DFT results

Electrons in CuAlTeSe (Cc) was studied in r2SCAN with spin–orbit coupling, where its thermoelectric power (TEP) at room temperature with doping of 1e+18 per cubic centimetre equals -249 uV/K, its thermoelectric power (TEP) at room temperature with doping of 1e+19 per cubic centimetre equals -91 uV/K and its thermoelectric power (TEP) at room temperature with doping of 1e+20 per cubic centimetre equals -53 uV/K.

Holes in LaSF (P4/nmm) was studied in HSE06 with spin–orbit coupling, where its thermoelectric power (TEP) at room temperature with doping of 1e+18 per cubic centimetre equals 591 uV/K, its thermoelectric power (TEP) at room temperature with doping of 1e+19 per cubic centimetre equals 394 uV/K, its thermoelectric power (TEP) at room temperature with doping of 1e+20 per cubic centimetre equals 205 uV/K and its thermoelectric power (TEP) at room temperature with doping of 1e+21 per cubic centimetre equals 75 uV/K.

Within r2SCAN with spin–orbit coupling, hole-type charge carriers in TlErS2 (R-3m, #166) is found to have a thermoelectric power (TEP) at room temperature with doping of 1e+18 per cubic centimetre of 377 uV/K, a thermoelectric power (TEP) at room temperature with doping of 1e+19 per cubic centimetre of 190 uV/K and a thermoelectric power (TEP) at room temperature with doping of 1e+20 per cubic centimetre of 59 uV/K.

Electron transport in zirconium tungstate (ZrW2O8) (P-3m1, #164) was studied in HSE06 with spin–orbit coupling, where its thermoelectric power (TEP) at room temperature with doping of 1e+18 per cubic centimetre equals -510 uV/K, its thermoelectric power (TEP) at room temperature with doping of 1e+19 per cubic centimetre equals -315 uV/K, its thermoelectric power (TEP) at room temperature with doping of 1e+20 per cubic centimetre equals -147 uV/K and its thermoelectric power (TEP) at room temperature with doping of 1e+21 per cubic centimetre equals -59 uV/K.

Electron transport in pyrite-type silicon diarsenide was studied in HSE06 with spin–orbit coupling, where its thermoelectric power (TEP) at room temperature with doping of 1e+18 per cubic centimetre equals 6 uV/K, its thermoelectric power (TEP) at room temperature with doping of 1e+19 per cubic centimetre equals 6 uV/K, its thermoelectric power (TEP) at room temperature with doping of 1e+20 per cubic centimetre equals 7 uV/K and its thermoelectric power (TEP) at room temperature with doping of 1e+21 per cubic centimetre equals 5 uV/K.

Within r2SCAN with spin–orbit coupling, hole-type charge carriers in double perovskite lanthanum zinc titanate is found to have a thermoelectric power (TEP) at room temperature with doping of 1e+18 per cubic centimetre of 605 uV/K, a thermoelectric power (TEP) at room temperature with doping of 1e+19 per cubic centimetre of 410 uV/K, a thermoelectric power (TEP) at room temperature with doping of 1e+20 per cubic centimetre of 240 uV/K and a thermoelectric power (TEP) at room temperature with doping of 1e+21 per cubic centimetre of 112 uV/K.